Crystal, Symmetry, Method, Result
ZnPt, "Pm-3m, No. 221", r²SCAN+rVV10, volume of the conventional unit cell 27.93 Å³; number of atoms in the cell 2; volume per atom 13.96 Å³
Sn₂PtSe₆, "P-3m1, No. 164", PBE+D3(BJ), conventional cell volume 210.8 Å³; number of atoms in the cell 9
NaBiHf₂O₆, "P4mm, No. 99", PBE, volume of the conventional unit cell (Z = 1) 142.6 Å³
Mg₃PbO₄, "I4mm, No. 107", LDA, cell volume (16 atoms) 254.2 Å³
perovskite neodymium chromite, -, r²SCAN+U, volume of the unit cell 231.0 Å³; number of atoms in the cell 20
Cr2ZrTaO8, Cmmm, r²SCAN+U, volume of the conventional unit cell (Z = 2) 264.7 Å³; volume per atom 11.03 Å³
Mg₂NiAu₃, "R-3m, No. 166", HSE06, volume of the conventional unit cell (hexagonal axes) 316.9 Å³; number of atoms in the cell 18
Ge₂STe, "R-3m, No. 166", PET-MAD-S 1.6 (machine-learned potential), unit cell volume (hexagonal axes) 279.0 Å³; number of formula units Z 3; volume per atom 23.25 Å³
ordered CuTe₀.₅Se₀.₅, "P3m1, No. 156", PBEsol, volume of the conventional unit cell (12 atoms) 257.3 Å³
SrCu₂In₂, "I4/mmm, No. 139", PET-OMat-S (machine-learned potential), unit cell volume 225.6 Å³; number of formula units Z 2
CaPd₅, "P6/mmm, No. 191", SevenNet-0 (machine-learned potential), unit-cell volume 111.4 Å³; number of atoms in the cell 6
ordered Mg₀.₅Hg₀.₅Te, "I-42d, No. 122", r²SCAN+rVV10, unit cell volume 544.3 Å³; number of atoms in the cell 16
Ir₄AgCu, "Amm2, No. 38", PBEsol, unit-cell volume (Z = 2) 169.0 Å³; volume per atom 14.08 Å³
SiGeO₄, "P6₃mc, No. 186", SevenNet-l3i5 (machine-learned potential), cell volume V 229.8 Å³; number of formula units Z 2; volume per atom 19.15 Å³
TmRh₃Si₂, "Imma, No. 74", r2SCAN, conventional cell volume 372.2 Å³; number of formula units Z 4
SrScCoRuAg, "I4/mmm, No. 139", r2SCAN, conventional cell volume 463.2 Å³; number of formula units Z 4
TaNbN₂, "P-6m2, No. 187", PET-OMat-S (machine-learned potential), volume of the unit cell 44.10 Å³; number of formula units Z 1
B4C, Cm, revPBE, unit cell volume (30 atoms) 220.8 Å³
Al₃In₂P₂Sb₃, "Imm2, No. 44", PET-OMat-S (machine-learned potential), cell volume V 565.1 Å³; number of formula units Z 2
MnGeS₂, "C2/m, No. 12", PBE, unit cell volume (8 atoms) 148.9 Å³
CdMg₂Bi₂, "P-3m1, No. 164", r²SCAN+D3(BJ), unit cell volume (Z = 1) 141.3 Å³
TaW, "P2/m, No. 10", PBE, unit-cell volume 102.5 Å³; number of formula units Z 3
LiHF₂ (lithium hydrogen difluoride), "I-4m2, No. 119", r2SCAN, volume of the unit cell (Z = 2) 83.12 Å³
Fe7Ru, P-6m2, r2SCAN, unit cell volume 83.00 Å³; number of atoms in the cell 8